Computed values

- TlMgUBr6 in P-31c: r2SCAN+U VBM offset between the two spin channels 1.78 eV, width of the fully spin-polarized energy window above the CBM 0.31 eV
- AlCCrFe2 in P4/mmm: r2SCAN formation energy per atom -0.01 eV atom⁻¹
- UC5O6N2H2 in C2/c, (100) facet: r2SCAN+rVV10 specific surface energy 0.12 J/m2
- BaIn2RhZn in P4/mmm: r2SCAN D(E_F) 0.67 per eV per atom
- CoF4Rb2 in I4/mmm, (001) facet: r2SCAN specific surface energy 0.16 J/m2
- Cs2Te2 in Pbam, electrons as charge carriers: HSE06 with spin–orbit coupling Seebeck coefficient at 600 K and a carrier concentration of 1e+18 cm⁻³ -675 μV K⁻¹, Seebeck coefficient at 600 K and a carrier concentration of 1e+19 cm⁻³ -477 μV K⁻¹, Seebeck coefficient at 600 K and a carrier concentration of 1e+20 cm⁻³ -282 μV K⁻¹, Seebeck coefficient at 600 K and a carrier concentration of 1e+21 cm⁻³ -108 μV K⁻¹
- WN2 (tungsten dinitride) in P6_422, (11-20) facet, 9.7 Å film: PBEsol workfunction 5.27 eV
- Nb2O3 in R-3: r2SCAN low-frequency dielectric constant 26.5
- BiGaO3 in R-3: r2SCAN+rVV10 bulk/shear modulus ratio 1.53, speed of sound (longitudinal) 3.58 km s⁻¹, shear wave velocity 2.11 km s⁻¹, average speed of sound 2.34 km s⁻¹, Θ_D 286 K, κ_min 0.73 W/mK
- CuZnV2O7 in C2: r2SCAN J_s 0.080 T
- Ba2O6SrW in R-3, vanadium incorporated on the W sublattice: r2SCAN with HSE06 band edges full width at half maximum of the emission band at 300 K for electron capture at charge 0 0.78 eV
- AlCu2InSe4 in I-4, electrons as charge carriers: r2SCAN with spin–orbit coupling (remark: The undoped crystal's own electrons and holes change the coefficient by 10 μV/K or more up to 10¹⁸ per cm³ at 900 K, and the second set's often at heavier doping and lower temperature too. Those values hang on the gap, and on giving electrons and holes the same relaxation time. r2SCAN usually makes a gap too narrow. HSE06 gives these bands a gap of 1.42 eV) Seebeck coefficient at 600 K and a carrier concentration of 1e+18 cm⁻³ -306 μV K⁻¹, Seebeck coefficient at 600 K and a carrier concentration of 1e+19 cm⁻³ -136 μV K⁻¹, Seebeck coefficient at 600 K and a carrier concentration of 1e+20 cm⁻³ -47 μV K⁻¹
- Hf6PtSn in P-3, +1.5% biaxial strain in the (0001) plane: PET-OMat-S (machine-learned potential) average volume per atom 21.1 Å3/atom
- TaTiFe4 in F-43m, on the lattice of HfTiFe4: AM05+SOC (remark: doubtful) net spin moment 1.05 μ_B/atom
- Sc3HfAs4 in Cmmm: r2SCAN elastic tensor component C11 187 GPa, elastic tensor component C12 36.1 GPa, elastic tensor component C13 80.1 GPa, elastic tensor component C22 236 GPa, elastic tensor component C23 35.5 GPa, elastic tensor component C33 189 GPa
- Sr2Ca2BiSbO in I4mm, at 600 K: r2SCAN+rVV10 cubic anharmonic force as a percentage of the harmonic force at classical thermal displacements 22, four-phonon percentage of the total scattering rate of heat-carrying phonons 19, Wigner coherence term as a percentage of total κ_L 10
- BaO12Sr3Ti4 in I4mm, Ba 3d core electrons, reference: barium, in space group 229: r2SCAN binding energy relative to the valence band maximum 777.12 eV, core-level shift -3.38 eV, initial-state BE shift -5.09 eV, final-state contribution to the core-level shift 1.71 eV
- Al4Bi3In2P3 in P3m1: r2SCAN density of electronic states g(E) within roughly 0.4 eV on either side of the Fermi level 0.122 states/eV per atom
- NiPO4 (nickel(III) phosphate) in P2_1/c: r2SCAN+U shifted to the HSE06 gap direct absorption onset at α = 1 μm⁻¹ 3.08 eV, computed E_onset − E_g 0.05 eV, direct absorption onset at α = 10 μm⁻¹ 3.17 eV, 589 nm absorption coefficient due to k-conserving transitions 0.00 per μm, ideal solar conversion efficiency of a 0.5 micron thick PV cell without phonon-assisted absorption 3.7 %
- As2BaGe2 in P4_2mc, O incorporated on the As sublattice, in the growth that favours it most: r2SCAN+rVV10 with HSE06 band edges energy of defect formation with the Fermi level at the gap centre 1.89 eV
- FeTe2V in P3m1: r2SCAN+rVV10 energy barrier for interlayer sliding 2.27 meV/Å², barrier height for layer gliding (at the higher-barrier gap where there are two) 2.27 meV/Å²
- Au4Ba2GeSb3 in P-4m2: r2SCAN+rVV10 resistivity × MFP, worst axis 48.7 ×10⁻¹⁶ Ω m²
- RhSr4 in Cmce: r2SCAN free-carrier plasma frequency 2.6 eV, Fermi-surface rms of the electron group velocity 0.41 ×10⁶ m/s, electron–phonon coupling-weighted log-average phonon energy ħω_log 7.9 meV, Allen–Dynes root-mean-square phonon frequency ω_2 9.6 meV, λ⟨ω²⟩ 11 meV², phonon energy at 50% of the integrated e-ph coupling strength λ 8.5 meV
- AlSi3Y3 in Cmcm: r2SCAN elastic tensor component C44 54.2 GPa, elastic tensor component C55 77.7 GPa, elastic tensor component C66 73.2 GPa
- AgInY in Pnma: r2SCAN unscreened intraband plasma energy 3.77 eV, minimum unscreened plasma energy over polarizations 3.36 eV, position of the lowest plasmon resonance 11.75 eV, plasmonic figure of merit −ε′/ε″ at 633 nm 0.31, solar energy absorption of an opaque layer 44 %, VLT (10 nm film) 41 %
- Dy2O4SeSi in Pbcm: r2SCAN (remark: 4f levels left out) energy above the convex hull 0.0 meV per atom, mass density 7.37 g/cm³; vs lab value: density = 7.25 g/cm³ (orthorhombic, calculated from lattice parameters, X-ray)
- Ag2I6KLa in R3: r2SCAN electron band mass 0.62 m₀
- LaSc2Zr in Pmmm: r2SCAN average Bader charge of La 0.17 e, average Bader charge of Sc 0.59 e, average Bader charge of Zr -1.35 e
- LaCrGeO5 in Pbam: r2SCAN+U and HSE06 low-frequency dielectric constant 12.3
- CaCu3Co4O12 in Im-3, (110) surface: r2SCAN specific surface energy 1.21 J/m2
- I2O5 (iodine pentoxide) in P2_1/c, at 300 K: r2SCAN+rVV10 phonon frequency at 50% of cumulative κ_lat (grain size 100 nm) 50 cm-1, phonon frequency at 90% of cumulative κ_lat (grain size 100 nm) 315 cm-1
- Ru2WZn in Fm-3m, at 10 GPa: HISS min. optical phonon freq. at Γ (imag. as negative) 162.0 cm-1